DFT results

At the optPBE-vdW level, Nb6PdRh (Pm-3, no. 200) shows a cell volume (Z = 1) of 139.3 Å³. At the DFT (PBE) level, NaBiMn2O6 (Ima2, no. 46) shows a cell volume (40 atoms) of 480.8 Å³. According to DFT (r2SCAN), Cu2PbAs2 (I-42d) has a cell volume (20 atoms) of 433.5 Å³. According to hybrid DFT (HSE06), Zn3BeTe4 (I-42m, no. 121) has a cell volume of 435.0 Å³ and a number of formula units Z of 2.